Calculated properties

compound  symmetry  method  result
Bi₂S₂Te  I4/mmm  r2SCAN+D3(BJ)  conventional cell volume (Z = 2) 272.7 Å³
Sc₆Sn₂S  P3̄m1  MACE-MPA-0 (machine-learned potential)  conventional cell volume (9 atoms) 199.7 Å³; volume per atom 22.19 Å³
V3GaC2  P63/mmc  r2SCAN  conventional cell volume (12 atoms) 129.9 Å³; volume per atom 10.82 Å³
TaVWRu  F4̄3m  r2SCAN  conventional cell volume 241.4 Å³; number of formula units Z 4
Sc2S  P-3m1  revTPSS  conventional cell volume 61.76 Å³; number of atoms in the cell 3; volume per atom 20.59 Å³
TiRuSi₂  Pmn2₁  PBEsol  conventional cell volume 109.1 Å³; number of formula units Z 2
Cs₂AuInH₆  Cm  PBEsol  conventional cell volume (20 atoms) 405.5 Å³
Al9PtNi2  P4/mmm  PBEsol  conventional cell volume 170.5 Å³; number of atoms in the cell 12
Ta₂O₅  Pmm2  optB88-vdW  conventional cell volume (14 atoms) 177.0 Å³; volume per atom 12.64 Å³
HfTiSi2O8  I-4m2  PET-OMAD-S (machine-learned potential)  conventional cell volume 245.3 Å³; number of formula units Z 2
Li₂CO₃  P6₃/mcm  HSE06  conventional cell volume (Z = 2) 97.07 Å³
ZrAl₃SiC₄  P3m1  r2SCAN  conventional cell volume 102.2 Å³; number of atoms in the cell 9
NiAl₂  P2₁/m  PET-OMat-S (machine-learned potential)  conventional cell volume 81.58 Å³; number of formula units Z 2; volume per atom 13.60 Å³
MnAu₂Ag₆  C2/m  PBEsol  conventional cell volume 296.5 Å³; number of atoms in the cell 18; volume per atom 16.47 Å³
Sr₅CaO₆  C2/m  r2SCAN  conventional cell volume (24 atoms) 398.5 Å³
Ba₂SrCl₆  P6̄2m  r2SCAN+rVV10  conventional cell volume 245.8 Å³; number of formula units Z 1
Ge3Si2  R-3m  LDA  conventional cell volume (hexagonal axes, 30 atoms) 624.9 Å³
Ag₄InGaB₂S₈  C2  MACE-MPA-0 (machine-learned potential)  conventional cell volume (32 atoms) 639.0 Å³; volume per atom 19.97 Å³
Hg₇S₃Te₄  Imm2  r2SCAN  conventional cell volume (28 atoms) 870.0 Å³
BaSn₂Sb₂  P6₃/mmc  r2SCAN+rVV10  conventional cell volume (10 atoms) 338.6 Å³
NiAs-type IrSn  -  PBEsol  conventional cell volume 76.84 Å³; number of formula units Z 2
LiMgC₁₂  P6/mmm  r2SCAN  conventional cell volume (Z = 1) 120.1 Å³
Th₄N₄Cl₃F  Cm  r2SCAN  conventional cell volume (24 atoms) 536.2 Å³
tapiolite-(Mn) (MnTa₂O₆)  -  PET-OMat-S (machine-learned potential)  conventional cell volume (18 atoms) 220.0 Å³; volume per atom 12.22 Å³
YAlO  P4/nmm  PBE  conventional cell volume 118.1 Å³; number of atoms in the cell 6
InGaBi2  P3m1  r2SCAN  conventional cell volume 141.2 Å³; number of atoms in the cell 4
Ce₄O₅  I4/m  r2SCAN  conventional cell volume (18 atoms) 310.7 Å³
TaReO₆  P1  r2SCAN  conventional cell volume 108.5 Å³; number of formula units Z 1
Nb₈Rh  I4/mmm  MACE-MPA-0 (machine-learned potential)  conventional cell volume (Z = 2) 317.8 Å³
In₂GaBi  P4/mmm  r2SCAN+rVV10  conventional cell volume (Z = 1) 103.0 Å³
KBi₂NbS₆  C2/m  PBEsol  conventional cell volume (Z = 4) 1016 Å³
Cu4NF  P-43m  SevenNet-l3i5 (machine-learned potential)  conventional cell volume 77.45 Å³; number of atoms in the cell 6